r²SCAN with HSE06 band edges gives Sr on K's site in K2HfH6 [P-62m] (in equilibrium with the phases into which the crystal would decompose) (remark: further charges may be stable) a formation energy with Fermi level at valence band top (charge +1) of -3.04 eV. r²SCAN+rVV10 with HSE06 band edges predicts that a S monovacancy (VS) in SrLaAuSe<sub>2</sub>S [Cmcm, orthorhombic] (at the allowed chemical potentials that minimize its formation energy) (remark: further charges may be stable) has a formation energy with Fermi level at valence band top (charge +2) of 1.17 eV, a formation energy with Fermi level at valence band top (charge +1) of 1.87 eV, a formation energy with Fermi level at valence band top (charge 0) of 1.97 eV, a formation energy with Fermi level at valence band top (charge -1) of 3.81 eV and a formation energy with Fermi level at valence band top (charge -2) of 5.58 eV. r²SCAN with HSE06 band edges predicts that F at the O position (FO) in K<sub>2</sub>ZrGe<sub>2</sub>O<sub>7</sub> [C2/c, monoclinic] (8f site at (0.13, 0.06, 0.46), most favorable growth conditions for the defect) has a formation energy with Fermi level at valence band top (charge +1) of -2.61 eV, a formation energy with Fermi level at valence band top (charge 0) of 1.77 eV and a formation energy with Fermi level at valence band top (charge -1) of 5.74 eV. r²SCAN with HSE06 band edges predicts that Br at the S position (BrS) in arsenopyrite-type FeSbS (at the allowed chemical potentials that minimize its formation energy) has a formation energy with Fermi level at valence band top (charge +1) of 1.06 eV, a formation energy with Fermi level at valence band top (charge 0) of 1.76 eV and a formation energy with Fermi level at valence band top (charge -1) of 3.02 eV. r²SCAN with HSE06 band edges predicts that a Na interstitial (Na<sub>i</sub>) in NaPr(SeO<sub>4</sub>)<sub>2</sub> [P-1, triclinic] (in equilibrium with the competing phases the host would decompose into) (remark: further charges may be stable) has a formation energy with Fermi level at valence band top (charge +1) of -2.25 eV. r²SCAN+rVV10 with HSE06 band edges gives Se on the Mo site (SeMo) in molybdenum sulfide selenide [P-3m1, trigonal] (at the allowed chemical potentials that minimize its formation energy) (remark: further charges may be stable) a formation energy with Fermi level at valence band top (charge +2) of 4.08 eV, a formation energy with Fermi level at valence band top (charge +1) of 3.78 eV, a formation energy with Fermi level at valence band top (charge 0) of 3.56 eV, a formation energy with Fermi level at valence band top (charge -1) of 4.21 eV and a formation energy with Fermi level at valence band top (charge -2) of 5.40 eV. r²SCAN with HSE06 band edges gives an O monovacancy (VO) in BiTeO<sub>4</sub> [C2, monoclinic] (growth environment most conducive to this defect, lattice site 4c (0.1, 0.3, 0.36)) (remark: further charges may be stable) a formation energy with Fermi level at valence band top (charge +2) of -2.34 eV, a formation energy with Fermi level at valence band top (charge +1) of -0.58 eV and a formation energy with Fermi level at valence band top (charge 0) of 0.83 eV. r²SCAN+rVV10 with HSE06 band edges gives a Zr monovacancy (VZr) in 1T-zirconium diselenide (at the allowed chemical potentials that minimize its formation energy) a formation energy with Fermi level at valence band top (charge +2) of 2.53 eV, a formation energy with Fermi level at valence band top (charge +1) of 2.69 eV, a formation energy with Fermi level at valence band top (charge 0) of 2.55 eV, a formation energy with Fermi level at valence band top (charge -1) of 3.47 eV, a formation energy with Fermi level at valence band top (charge -2) of 3.85 eV and a formation energy with Fermi level at valence band top (charge -3) of 5.10 eV. r²SCAN with HSE06 band edges predicts that interstitial O in KErO2 [R-3m] (in the growth that favours it most) has a formation energy with Fermi level at valence band top (charge +1) of 1.39 eV, a formation energy with Fermi level at valence band top (charge 0) of 2.38 eV, a formation energy with Fermi level at valence band top (charge -1) of 5.61 eV and a formation energy with Fermi level at valence band top (charge -2) of 9.05 eV. r²SCAN with HSE06 band edges gives N at the O position (N<sub>O</sub>) in BiMgVO<sub>5</sub> [P2<sub>1</sub>/c, monoclinic] (site 4e, (x, y, z) = (0.3, 0.57, 0.83), μ limit with the lowest defect E<sub>form</sub>) a formation energy with Fermi level at valence band top (charge +3) of 1.11 eV, a formation energy with Fermi level at valence band top (charge +2) of 1.32 eV, a formation energy with Fermi level at valence band top (charge +1) of 2.75 eV, a formation energy with Fermi level at valence band top (charge 0) of 3.52 eV and a formation energy with Fermi level at valence band top (charge -1) of 5.24 eV. r²SCAN with HSE06 band edges predicts that interstitial H in CuZn3InS5 [P1] (in the growth that favours it most) has a formation energy with Fermi level at valence band top (charge +1) of 0.41 eV and a formation energy with Fermi level at valence band top (charge -1) of 3.52 eV. r²SCAN with HSE06 band edges predicts that Al on Ge's site in CdZnGe2P4 [I-4] (site 2d at 0 0.5 0.75, in the growth that favours it most) has a formation energy with Fermi level at valence band top (charge 0) of 0.92 eV and a formation energy with Fermi level at valence band top (charge -1) of 0.95 eV.